Simulation summary

CaBe2As2 (calcium beryllium arsenide) (P-3m1, no. 164) by HSE06 hybrid DFT -> magnetic moment 0.00 μB per formula unit
Ba2Sm2Mn4O11 (barium samarium manganese oxide) (P2, no. 3) by r2SCAN meta-GGA (remark: 4f moments left out) -> magnetic moment 16.00 μB per formula unit
ZnAg2TeI2 (P3m1, no. 156) by r2SCAN+rVV10 -> magnetic moment 0.00 μB per formula unit
B2 MnAu (Pm-3m, no. 221) by GGA-PBEsol (remark: not the ground state) -> magnetic moment 4.14 μB per formula unit